Calculated properties

Calculations on La3NS3 in Pnma with r²SCAN yield a bulk modulus of 54 GPa.